Calculations on Zr6Rh2N in C2/m with r²SCAN yield a volume of 18.8 Å3/atom.
With MACE-MPA-0 (machine-learned potential), we obtain for VFe$_{2}$Pd$_{6}$ in Fmmm (remark: without LO-TO splitting) a highest optical phonon frequency at Γ of 237 cm⁻¹.